Calculated properties

We ran r²SCAN on CaZnSn (P6_3mc) and found that its electronic contribution to the heat capacity is 0.3 J/(mol K).

We ran r²SCAN on Mn3Pd5 (Cmmm) and found that its electronic contribution to the heat capacity is 1.6 J/(mol K).